r²SCAN+rVV10 with HSE06 band edges gives the orthorhombic PdGe(111)/orthorhombic KCuO2(010) interface (remark: this method failed a lab check: a barrier's change between two metals on one substrate) an E_c − E_F at the interface of 0.68 eV and an E_F − E_v at the interface of 2.26 eV.
DFT (r2SCAN) predicts that Hf5Pt3 (space group #115) has a softest optical mode frequency at q = 0 (negative if unstable) of 61.66 cm-1.